DFT results

## orthorhombic VFe2Pd5 in Pbam, No. 55
r2SCAN results
E_hull: 21 meV atom⁻¹
energy of cohesion: 4.52 eV atom⁻¹
N(EF): 0.66 per eV per atom
Sommerfeld constant without mass enhancement: 12.40 mJ/(mol K²)
density ρ: 10.14 g/cm3

## triclinic CdSnGeAsP in P1, No. 1
r2SCAN results
E_hull: 99 meV atom⁻¹
energy of cohesion: 2.95 eV atom⁻¹
N(EF): 0.04 per eV per atom
Sommerfeld constant without mass enhancement: 0.40 mJ/(mol K²)
density ρ: 5.63 g/cm3
E_form (SOC): -0.052 eV atom⁻¹

## tetragonal Y2PdZn3Al4 in P-4m2, No. 115
r2SCAN results
E_hull: 48 meV atom⁻¹
energy of cohesion: 3.66 eV atom⁻¹
N(EF): 0.39 per eV per atom
Sommerfeld constant without mass enhancement: 9.1 mJ/(mol K²)
density ρ: 5.35 g/cm3

## tetragonal Ti2Ru5GeB2 in P4/mbm, No. 127
r2SCAN results
E_hull: 0.0 meV atom⁻¹
energy of cohesion: 6.36 eV atom⁻¹
N(EF): 0.44 per eV per atom
Sommerfeld constant without mass enhancement: 10.5 mJ/(mol K²)
density ρ: 9.28 g/cm3

## monoclinic La4Ni2Au in Cc, No. 9
r2SCAN results
E_hull: 37 meV atom⁻¹
energy of cohesion: 4.45 eV atom⁻¹
N(EF): 0.86 per eV per atom
Sommerfeld constant without mass enhancement: 14.14 mJ/(mol K²)
density ρ: 7.86 g/cm3
E_form (SOC): -0.397 eV atom⁻¹

## monoclinic CuCrHfS4 in P2_1/m, No. 11
r2SCAN results
E_hull: 90 meV atom⁻¹
energy of cohesion: 4.82 eV atom⁻¹
N(EF): 0.24 per eV per atom
Sommerfeld constant without mass enhancement: 3.92 mJ/(mol K²)
density ρ: 5.16 g/cm3
E_form (SOC): -1.162 eV atom⁻¹

## trigonal Ag7Au3Ga in P3m1, No. 156
r2SCAN results
E_hull: 94 meV atom⁻¹
energy of cohesion: 3.01 eV atom⁻¹
N(EF): 0.33 per eV per atom
Sommerfeld constant without mass enhancement: 8.6 mJ/(mol K²)
density ρ: 11.78 g/cm3
E_form (SOC): 0.010 eV atom⁻¹

## Nb2SiC in P63/mmc
r2SCAN results
E_hull: 65 meV atom⁻¹
energy of cohesion: 6.90 eV atom⁻¹
N(EF): 0.30 per eV per atom
Sommerfeld constant without mass enhancement: 2.84 mJ/(mol K²)
density ρ: 6.74 g/cm3